{"compound": "BaMgO2", "space_group": "P3121", "method": "r²SCAN", "total spin moment [μB/formula unit]": 0.00}
{"compound": "hexagonal MoTi4C4N", "space_group": "P63/mmc", "method": "r²SCAN", "total magnetic moment [μB per formula unit]": 0.00}
{"compound": "cubic MnLiF3", "space_group": "Pm-3m", "method": "PBE+U", "net magnetic moment [μB per formula unit]": 0.00}
{"compound": "monoclinic Ga4FeNaO8", "space_group": "Cm", "method": "r2SCAN+U", "remark": "the magnetic order is undecided", "total magnetic moment [μB per formula unit]": 1.00}
{"compound": "monoclinic Sn2MoS6", "space_group": "C2/m", "method": "rev-vdW-DF2", "remark": "another spin order may be lower", "magnetic moment [μB per formula unit]": 0.68}
{"compound": "tetragonal Zn2Au", "space_group": "I4/mmm", "method": "r²SCAN", "magnetic moment per formula unit [μB]": 0.00}
{"compound": "half-Heusler NiYSb", "method": "r2SCAN+rVV10", "magnetic moment [μB/formula unit]": 0.00}
{"compound": "cubic molybdenum mononitride (MoN)", "space_group": "Pm-3m", "method": "r²SCAN", "net moment [μB per formula unit]": 0.00}